Ti2Se (P63/mmc, #194), biaxial ε_∥ = -3.6%, (0001) plane by r²SCAN -> lowest ω_opt(Γ) (< 0 if imaginary) 98.68 cm-1
TlNd (Pm-3m, #221) by r²SCAN -> superconducting transition temperature for μ* = 0.10 without 4f moments 0.00 K, superconducting transition temperature for μ* = 0.16 without 4f moments 0.00 K
RhCrV (P4/nmm, #129) by r²SCAN -> λ_dip (reflectance) 420 nm, R at the reflectance dip 59 %
Ba2MgC6O6N6 (R-3) by r²SCAN (remark: without LO-TO splitting) -> top zone-centre optical mode 1569 cm-1
AgAuHf (P4/mmm, #123), (110)-oriented surface, d_slab = 9.9 Å by HSE06 -> computed energy gap 0.00 eV
Ag2Al2TeSe3 (C2), at 300 K by r²SCAN+rVV10 -> force from third-order IFCs as % of that from second-order IFCs at classical thermal displacements 21, % of heat-carrying phonon scattering from 4ph processes 28, coherence contribution to lattice thermal conductivity in percent 17
In4AuPd5 (Immm, #71) by r²SCAN -> enthalpy of formation -0.42 eV per atom
Be2GeO4 (I-42d) by PBE0 -> computed E_g^dir 6.79 eV, mass density 4.25 g/cm^3, energy above the lowest-energy combination of other phases 73 meV atom⁻¹ [observed: Be2GeO4 (R-3): density = 3.868 g/cm³]
SnTi4Te8 (F-43m, #216), 119Sn Mössbauer spectrum by r²SCAN+rVV10 -> chemical isomer shift of tin relative to SnO2 or CaSnO3 2.23 mm/s, ΔE_Q(Sn) 0.06 mm/s, tin electric field gradient (V_zz) -0.67 ×10²¹ V/m², EFG asymmetry (Sn) 0.00
In3Sr (R-3m, #166) by PBEsol -> lowest ω_opt(Γ) (< 0 if imaginary) 55.30 cm-1
Bi2YLi2Na (P-3m1, #164) by r²SCAN -> effective mass of electrons 0.52 m₀
UK5Br8 (I-4, #82) by HSE06 -> computed E_g^dir 3.51 eV
GaAgTeS (Cc, #9) by r²SCAN+rVV10 -> Ag-projected ⟨ω_ph⟩ 74 cm-1, Ga-projected ⟨ω_ph⟩ 169 cm-1, Te-projected ⟨ω_ph⟩ 115 cm-1, S-projected ⟨ω_ph⟩ 257 cm-1
strontium aluminate (P21, #4), (001)-oriented surface, outermost layer AlO, subsurface Al, from the bulk band edges by HSE06 -> surface IP 7.96 eV
BaAt2·2H2O (C2/c, #15) by r²SCAN shifted to the HSE06 gap + SOC -> principal refractive index at 589 nm (axis inclined 3° to c) 2.12, n(589 nm) nearly ⊥ bc 2.15, index of refraction along b at a wavelength of 589 nm 2.15
lanthanum sulfide (Pnma, #62) by r²SCAN+rVV10 -> phonon cut-off frequency ν_max 318 cm-1, highest LO phonon frequency at Γ 318 cm-1, centroid of the phonon DOS 174 cm-1, equivalent Debye temperature for the first phonon frequency moment 334 K, largest gap in the vibrational density of states (VDOS) 0 cm-1, E_ZPE 32.4 meV atom⁻¹ [observed: Debye temperature = 317 K (α)]